Calculated properties

According to the Bethe-Salpeter equation for an X-ray absorption spectrum (on r2SCAN's bands), CuPt-ordered GaAs$_{0.5}$P$_{0.5}$ in R3m has a cross-section at the first peak of the P K edge by the Bethe-Salpeter equation of 0.35 Mb.